{"formula": "TlCu6Pd25S14", "sg": "Pm", "case": "(10-1) surface", "xc": "r2SCAN meta-GGA", "remark": "on the TlCuPd4 side of (10−1), with the saddle 0.62 eV below the gas", "barrier to splitting gaseous H2 in r2SCAN [eV]": 0}
{"formula": "Ce1 Cu1 Ge1 H1", "sg": "P-3m1", "case": "(0001) surface plane", "xc": "r2SCAN meta-GGA", "remark": "on the Cu side of (0001), next to Cu", "barrier to splitting gaseous H2 in r2SCAN [eV]": 0.418, "transition-state energy for splitting H2 in r2SCAN [eV]": 0.42}
{"formula": "Rh2 Sn1 Te1", "sg": "P21/m", "case": "(001) surface plane", "xc": "r2SCAN meta-GGA", "remark": "on (001), with the saddle 0.38 eV below the gas", "barrier to splitting gaseous H2 in r2SCAN [eV]": 0}